Compound & Space group & System & Method & Emission bandwidth at 300 K for hole capture by a center of charge -1 [eV] \\
\hline
Li2Ba2SbAs & P-6m2 & C on the As site (C_As) & r²SCAN+rVV10 with HSE06 band edges & 0.33 \\